First-principles data

InGaAs2 (I-42d) was studied in r²SCAN+rVV10, where its pressure derivative of the band gap equals 99.6 meV/GPa, its calculated band gap volume deformation potential equals -6.67 eV, its calculated dE_g^dir/d ln V equals -6.67 eV and its bulk modulus B equals 67.0 GPa. In experiments on Ga0.5In0.5As (alloy, F-43m), the pressure slope of the gap is 109.5 meV/GPa.
Sc2Fe3Al (P6_3/mmc) was studied in r2SCAN, where its free-carrier plasma frequency equals 1.91 eV, its v_F,rms equals 1.76 ×10⁵ m/s, its electrical resistivity times electron MFP equals 26.8 ×10⁻¹⁶ Ω m², its minimum plasma energy ħω_p equals 1.32 eV, its maximum Drude plasma frequency equals 2.14 eV and its figure of merit ρλ along the optimal transport axis equals 23.2 ×10⁻¹⁶ Ω m².